Computed values

Rb2MgI4 (No. 139)
functional: GGA-PBEsol
cell volume V: 594.7 Å³
number of formula units Z: 2
volume per atom: 42.48 Å³

MgCdHgZnTe4 (No. 6)
functional: GGA-PBEsol
volume of the conventional unit cell: 259.0 Å³
number of atoms in the cell: 8

Nb2Mn3Rh (No. 194)
functional: HSE
cell volume V (Z = 2): 161.2 Å³

Ti2NbFe3C (No. 141)
functional: r²SCAN
cell volume V: 728.0 Å³
number of formula units Z: 8

In3Se4 (R-3m)
functional: r2SCAN+D3(BJ)
unit-cell volume (hexagonal axes): 529.1 Å³
number of atoms in the cell: 21

LaRuSi2 (No. 63)
functional: HSE
unit cell volume: 303.3 Å³
number of formula units Z: 4
volume per atom: 18.96 Å³

MgCdSTe (R3m)
functional: MS1
volume of the conventional unit cell (hexagonal axes): 700.6 Å³
number of atoms in the cell: 24

RuIrTeO6 (No. 4)
functional: r2SCAN+rVV10
unit cell volume: 850.3 Å³
number of atoms in the cell: 72
volume per atom: 11.81 Å³

MgTaN2 (No. 141)
functional: r²SCAN
unit-cell volume (16 atoms): 162.6 Å³
volume per atom: 10.16 Å³

Ti12O7 (No. 148)
functional: r²SCAN
volume of the unit cell (hexagonal axes): 658.4 Å³
number of atoms in the cell: 57

Na4B2O3Te2 (P321)
functional: GGA-PBE
cell volume: 214.5 Å³
number of formula units Z: 1

Na2LiSbS4 (No. 111)
functional: HSE
volume of the conventional unit cell: 297.5 Å³
number of formula units Z: 1
volume per atom: 37.19 Å³

PdAg2GaF6 (No. 2)
functional: GGA-PBEsol
cell volume: 131.1 Å³
number of atoms in the cell: 10
volume per atom: 13.11 Å³

CaTaNO2 (No. 99)
functional: SevenNet-l3i5 (machine-learned potential)
cell volume (5 atoms): 67.74 Å³

PbFCl-type ZrOS
functional: r2SCAN+rVV10
unit cell volume: 82.08 Å³
number of atoms in the cell: 6
volume per atom: 13.68 Å³

Sn4S6SeTe (No. 156)
functional: SCAN+rVV10
cell volume V (12 atoms): 294.2 Å³

SrAlSnN3 (No. 26)
functional: HSE
conventional cell volume: 356.4 Å³
number of formula units Z: 4
volume per atom: 14.85 Å³

Ag2MgSnSe4 (No. 121)
functional: r²SCAN
volume of the conventional unit cell (Z = 2): 438.7 Å³
volume per atom: 27.42 Å³

CoNi3Al4 (No. 146)
functional: MACE-MPA-0 (machine-learned potential)
unit-cell volume (hexagonal axes, 24 atoms): 293.0 Å³
volume per atom: 12.21 Å³

Zr2VFe3 (No. 166)
functional: MACE-MPA-0 (machine-learned potential)
unit cell volume (hexagonal axes): 270.2 Å³
number of atoms in the cell: 18

NbTa (No. 221)
functional: DFT-LDA
unit-cell volume: 34.51 Å³
number of formula units Z: 1
volume per atom: 17.26 Å³

gamma TiAl
functional: HSE03
cell volume: 32.10 Å³
number of atoms in the cell: 2

Ca2GaAl (No. 160)
functional: HSE06+D3(BJ)
cell volume V (hexagonal axes): 348.1 Å³
number of formula units Z: 3

BaIrSi3 (No. 107)
functional: r²SCAN
cell volume (10 atoms): 193.9 Å³
volume per atom: 19.39 Å³